crystal & symmetry & theory & result \\
\hline
CuAlS₂ (copper aluminum disulfide) & C2 & PBEsol & unit cell volume 322.6 Å³; number of formula units Z 4 \\
ordered Hf₀.₅Ti₀.₅Se₀.₅S₂.₅ & Pm & r2SCAN+rVV10 & unit cell volume 320.8 Å³; number of atoms in the cell 16 \\
Nb₁₂Ga₆B₅C & P3̄1m & r2SCAN & unit cell volume 360.0 Å³; number of atoms in the cell 24 \\
CsRb₂Ag₃As₂ & R3̄m & PBEsol & unit cell volume (hexagonal axes, Z = 3) 711.5 Å³ \\
Ti₂VO₄ & C2/m & r2SCAN+U & unit cell volume 156.5 Å³; number of formula units Z 2 \\
Cu₃PS₄ (copper thiophosphate) & P4̄3m & PBEsol & unit cell volume 135.6 Å³; number of formula units Z 1 \\
Ta2WCu & Fm-3m & mBEEF & unit cell volume 249.6 Å³; number of formula units Z 4 \\
Cs₂SrPb₂Se₂S₂ & C2/m & r2SCAN & unit cell volume 635.9 Å³; number of atoms in the cell 18 \\